Computed values

With r2SCAN+U, we obtain for BiMg$_{16}$ScO$_{19}$ (space group No. 11) a magnetic moment per formula unit of 0.00 μB.
Calculations on Li$_4$FeOsO$_6$ (space group No. 5) with PBE+U (remark: another spin order may be lower) yield a net magnetic moment of 2.00 μB per formula unit.
With rev-vdW-DF2, we obtain for Zr$_2$TiCu$_3$ (space group No. 123) a net magnetic moment per f.u. of 0.37 μ_B.
Calculations on NbCo$_4$Ti$_5$ (space group No. 123) with MS-PBEl yield a total spin moment of 3.34 μB per formula unit.
With r2SCAN+rVV10, we obtain for InRh$_3$Te$_2$S$_3$ (space group No. 29) a net magnetic moment of 0.00 μB/formula unit.
Calculations on CsCuGeSe$_3$ (space group No. 17) with DFT-HSE06 yield a net moment of 0.00 μB/formula unit.
Calculations on HfV$_2$MoO$_6$ (space group No. 146) with DFT-r2SCAN (remark: doubtful; other calculations of this phase find no net moment) yield a magnetic moment of 2.0 μB per formula unit.
Calculations on (SeOCl2)(BrCl)2 (space group P1) with optB86b-vdW yield a total magnetic moment of 0.00 μB/formula unit.
Calculations on Cu2ZnIn2S5 (space group C2221) with DFT-r2SCAN yield a net magnetic moment per f.u. of 0.00 μ_B.
Calculations on Ba$_5$H$_2$O$_2$I$_4$ (space group No. 63) with r2SCAN+rVV10 yield a net moment of 0.00 μB/formula unit.
Calculations on KRbReBr$_6$ (space group No. 216) with DFT-HSE06 (remark: not the ground state) yield a net magnetic moment of 3.00 μB/formula unit.
With DFT-r2SCAN, we obtain for Hf$_2$Zr$_6$N (space group No. 164) a net magnetic moment of 0.00 μB per formula unit.